## Pt2MgSrGe2 in P-3m1
DFT (r2SCAN) results
energy above the hull (EAH): 0.0 meV/atom
cohesive energy: 4.61 eV per atom
Fermi-level density of states: 0.38 per eV per atom
bare electronic specific heat coefficient γ: 5.40 mJ/(mol K²)
volumetric mass density: 8.93 g/cc
SOC-corrected formation energy: -0.819 eV per atom

## La5Al2Sb in I4/mcm
DFT (r2SCAN) results
energy above the hull (EAH): 27 meV/atom
cohesive energy: 4.29 eV per atom
Fermi-level density of states: 0.85 per eV per atom
bare electronic specific heat coefficient γ: 15.92 mJ/(mol K²)
volumetric mass density: 5.71 g/cc
SOC-corrected formation energy: -0.620 eV per atom

## IrHf2Si2 in P4/mbm
DFT (r2SCAN) results
energy above the hull (EAH): 0.0 meV/atom
cohesive energy: 6.88 eV per atom
Fermi-level density of states: 0.41 per eV per atom
bare electronic specific heat coefficient γ: 4.85 mJ/(mol K²)
volumetric mass density: 12.45 g/cc
SOC-corrected formation energy: -1.037 eV per atom

## Ba4Zn in Pm-3m
DFT (r2SCAN) results
energy above the hull (EAH): 72 meV/atom
cohesive energy: 1.94 eV per atom
Fermi-level density of states: 1.10 per eV per atom
bare electronic specific heat coefficient γ: 13.00 mJ/(mol K²)
volumetric mass density: 3.43 g/cc